DFT results

Calculations on La2IrCu3 (space group Fmmm) with DFT (r2SCAN) yield an absorption cross section per particle volume (C$_{abs}$/V) for a small sphere immersed in water, 400 to 700 nm of 15 μm²/μm³ and an absorption cross section per particle volume (C$_{abs}$/V) for a small sphere immersed in water, 700 to 1350 nm of 6.2 μm²/μm³.

Calculations on Au$_{3}$Ni (space group No. 139) with DFT (r2SCAN) yield an absorption cross section per particle volume (C$_{abs}$/V) for a small sphere immersed in water, 400 to 700 nm of 18 μm²/μm³ and an absorption cross section per particle volume (C$_{abs}$/V) for a small sphere immersed in water, 700 to 1350 nm of 4.4 μm²/μm³.

Calculations on Ru$_{5}$WV$_{4}$ (space group No. 123) with DFT (r2SCAN) yield an absorption cross section per particle volume (C$_{abs}$/V) for a small sphere immersed in water, 400 to 700 nm of 6.9 μm²/μm³ and an absorption cross section per particle volume (C$_{abs}$/V) for a small sphere immersed in water, 700 to 1350 nm of 3.4 μm²/μm³.

Calculations on La2NiPd3Sb4 (space group P-4m2) with DFT (r2SCAN) yield an absorption cross section per particle volume (C$_{abs}$/V) for a small sphere immersed in water, 400 to 700 nm of 18 μm²/μm³ and an absorption cross section per particle volume (C$_{abs}$/V) for a small sphere immersed in water, 700 to 1350 nm of 7.5 μm²/μm³.

With DFT (r2SCAN), we obtain for Sc5RuRh4 (space group P4/mmm) an absorption cross section per particle volume (C$_{abs}$/V) for a small sphere immersed in water, 400 to 700 nm of 21 μm²/μm³ and an absorption cross section per particle volume (C$_{abs}$/V) for a small sphere immersed in water, 700 to 1350 nm of 5.3 μm²/μm³.

With r²SCAN+rVV10, we obtain for Ni3PtSe8 (space group R-3m) an absorption cross section per particle volume (C$_{abs}$/V) for a small sphere immersed in water, 400 to 700 nm of 17 μm²/μm³ and an absorption cross section per particle volume (C$_{abs}$/V) for a small sphere immersed in water, 700 to 1350 nm of 5.1 μm²/μm³.

Calculations on ZnAuHf (space group No. 189) with DFT (r2SCAN) yield an absorption cross section per particle volume (C$_{abs}$/V) for a small sphere immersed in water, 400 to 700 nm of 14 μm²/μm³ and an absorption cross section per particle volume (C$_{abs}$/V) for a small sphere immersed in water, 700 to 1350 nm of 3.8 μm²/μm³.

Calculations on Pt$_{7}$Mg$_{3}$ (space group No. 12) with DFT (r2SCAN) yield an absorption cross section per particle volume (C$_{abs}$/V) for a small sphere immersed in water, 400 to 700 nm of 15 μm²/μm³ and an absorption cross section per particle volume (C$_{abs}$/V) for a small sphere immersed in water, 700 to 1350 nm of 3.9 μm²/μm³.

With DFT (r2SCAN), we obtain for Zr$_{2}$CN (space group No. 123) an absorption cross section per particle volume (C$_{abs}$/V) for a small sphere immersed in water, 400 to 700 nm of 24 μm²/μm³ and an absorption cross section per particle volume (C$_{abs}$/V) for a small sphere immersed in water, 700 to 1350 nm of 10 μm²/μm³.

Calculations on Al$_{5}$Pd$_{4}$Hf (space group No. 123) with DFT (r2SCAN) yield an absorption cross section per particle volume (C$_{abs}$/V) for a small sphere immersed in water, 400 to 700 nm of 25 μm²/μm³ and an absorption cross section per particle volume (C$_{abs}$/V) for a small sphere immersed in water, 700 to 1350 nm of 5.1 μm²/μm³.

With DFT (r2SCAN), we obtain for GaPt$_{6}$La$_{2}$Si (space group No. 59) an absorption cross section per particle volume (C$_{abs}$/V) for a small sphere immersed in water, 400 to 700 nm of 18 μm²/μm³ and an absorption cross section per particle volume (C$_{abs}$/V) for a small sphere immersed in water, 700 to 1350 nm of 5.9 μm²/μm³.

With DFT (r2SCAN), we obtain for Sn$_{2}$Cu$_{2}$Sc (space group No. 139) an absorption cross section per particle volume (C$_{abs}$/V) for a small sphere immersed in water, 400 to 700 nm of 14 μm²/μm³ and an absorption cross section per particle volume (C$_{abs}$/V) for a small sphere immersed in water, 700 to 1350 nm of 4.9 μm²/μm³.

Calculations on GaRhRuSc (space group No. 216) with DFT (r2SCAN) yield an absorption cross section per particle volume (C$_{abs}$/V) for a small sphere immersed in water, 400 to 700 nm of 14 μm²/μm³ and an absorption cross section per particle volume (C$_{abs}$/V) for a small sphere immersed in water, 700 to 1350 nm of 7.4 μm²/μm³.

With DFT (r2SCAN), we obtain for In$_{5}$AgO$_{8}$ (space group No. 216) an absorption cross section per particle volume (C$_{abs}$/V) for a small sphere immersed in water, 400 to 700 nm of 1.7 μm²/μm³ and an absorption cross section per particle volume (C$_{abs}$/V) for a small sphere immersed in water, 700 to 1350 nm of 1.9 μm²/μm³.

With DFT (r2SCAN), we obtain for Ta$_{5}$Zr (space group No. 65) an absorption cross section per particle volume (C$_{abs}$/V) for a small sphere immersed in water, 400 to 700 nm of 21 μm²/μm³ and an absorption cross section per particle volume (C$_{abs}$/V) for a small sphere immersed in water, 700 to 1350 nm of 3.0 μm²/μm³.

With DFT (r2SCAN), we obtain for Sn$_{4}$In$_{5}$Mg (space group No. 123) an absorption cross section per particle volume (C$_{abs}$/V) for a small sphere immersed in water, 400 to 700 nm of 4.7 μm²/μm³ and an absorption cross section per particle volume (C$_{abs}$/V) for a small sphere immersed in water, 700 to 1350 nm of 1.1 μm²/μm³.